r2SCAN+rVV10 gives DyTb₆Te₈ (space group #225) a unit cell volume (60 atoms) of 1837 Å³ and a volume per atom of 30.62 Å³.
PET-OMat-S (machine-learned potential) gives PbCuRh₂ (space group #225) a cell volume V (16 atoms) of 253.1 Å³ and a volume per atom of 15.82 Å³.